Simulation summary

[DFT (PBEsol)] orthorhombic Re2MoB (Cmcm, #63): line resistivity at 8 nm linewidth and 300 K (square cross-section) = 38.6 uOhm cm